We ran DFT-HSE06 on Na3AuS2 (space group R-3c, rhombohedral) and found that its unit cell volume (hexagonal axes, 36 atoms) is 847.1 Å³.
When KLi2InF6 (space group R-3, rhombohedral) is calculated with DFT-HSE06, the volume of the conventional unit cell (hexagonal axes, 30 atoms) is 456.2 Å³.
We ran DFT-PBEsol on La2Au3Ag (space group Pmm2, orthorhombic) and found that its conventional cell volume (6 atoms) is 140.3 Å³.
When Ca3Mn2CoSi3 (space group C2/m, monoclinic) is calculated with DFT-r2SCAN, the cell volume (Z = 4) is 721.1 Å³.